First-principles data

formula; space group; theory; result
In₂SrBa₂; No. 164; AM05; unit-cell volume (Z = 1) 206.7 Å³
TiSn₂SiO₆; No. 146; rVV10; "conventional cell volume (hexagonal axes) 445.5 Å³; number of atoms in the cell 30"
Li₃PSe₄ (lithium tetraselenophosphate); No. 121; PET-OMAD-S (machine-learned potential); "unit cell volume 358.9 Å³; number of formula units Z 2; volume per atom 22.43 Å³"
WTi₃Ta₄; No. 123; DFT (PBEsol); unit-cell volume (8 atoms) 134.7 Å³
TlIr₂Sc₄; No. 166; N12; "unit-cell volume (hexagonal axes, Z = 3) 411.1 Å³; volume per atom 19.58 Å³"
Al₃NiTi₂; No. 194; MEAM (force field); cell volume (12 atoms) 179.6 Å³
BaSrPb2O6; Imm2; revPBE; "cell volume V 328.3 Å³; number of formula units Z 2"
Ir4Rh6Ni3Pt; P1; PET-OMat-S (machine-learned potential); unit cell volume (14 atoms) 191.4 Å³